Tl3NbS4 [I-43m]
functional: r2SCAN+rVV10
volume of the unit cell: 445.4 Å³
number of atoms in the cell: 16
volume per atom: 27.84 Å³

CaTiN2 [R-3m, No. 166]
functional: GGA-PBE
unit-cell volume (hexagonal axes): 139.8 Å³
number of atoms in the cell: 12